{"compound": "γ-CuI", "space_group": "F-43m", "method": "GFN1-xTB (tight binding)", "unit cell volume [Å³]": 237.4, "number of formula units Z": 4}
{"compound": "monoclinic BiO7P2Rb", "space_group": "Cm", "method": "DFT-r2SCAN", "unit cell volume (22 atoms) [Å³]": 358.4, "volume per atom [Å³]": 16.29}
{"compound": "rhombohedral lanthanum aluminate", "method": "AM05", "unit cell volume (hexagonal axes) [Å³]": 324.9, "number of atoms in the cell": 30, "volume per atom [Å³]": 10.83}
{"compound": "monoclinic BeF4FrLi", "space_group": "P2_1/c", "method": "DFT-r2SCAN", "unit cell volume [Å³]": 448.6, "number of atoms in the cell": 28}
{"compound": "BaBe2CdB2O6F2", "space_group": "P-3", "method": "DFT-PBEsol", "unit cell volume (Z = 1) [Å³]": 149.6}
{"compound": "monoclinic BiLi3O4", "space_group": "P2/c", "method": "DFT-PBE", "unit cell volume [Å³]": 170.2, "number of formula units Z": 2}
{"compound": "BaZrGe3O9", "space_group": "P-6c2", "method": "DFT-r2SCAN", "unit cell volume [Å³]": 438.5, "number of atoms in the cell": 28, "volume per atom [Å³]": 15.66}
{"compound": "rutile GeO2", "space_group": "P42/mnm", "method": "rigid-ion Morse (force field)", "unit cell volume (Z = 2) [Å³]": 56.43}
{"compound": "orthorhombic Ba2O6SnTi", "space_group": "Amm2", "method": "DFT-PBEsol", "unit cell volume [Å³]": 268.5, "number of atoms in the cell": 20}
{"compound": "MgSc2Al", "space_group": "Fm-3m", "method": "PW91", "unit cell volume [Å³]": 335.0, "number of atoms in the cell": 16}
{"compound": "LiMnO2", "space_group": "P21/c", "method": "r2SCAN+U+rVV10", "unit cell volume [Å³]": 141.4, "number of atoms in the cell": 16}
{"compound": "tetragonal MgPo2Zn", "space_group": "I-42d", "method": "DFT-r2SCAN", "unit cell volume (16 atoms) [Å³]": 547.7}